- amorphous Al0.72Si0.2La0.08Ox: r2SCAN meta-GGA (remark: a learned potential made the glass) formation energy -3.143 eV/atom